DFT results

pyrochlore Ca2Ta2O7(100)/orthorhombic Bi2TeO6(010) heterostructure / r²SCAN+rVV10 with HSE06 band edges / valence band offset of the film with respect to the substrate: 1.03 eV / conduction band offset of the film with respect to the substrate: 1.78 eV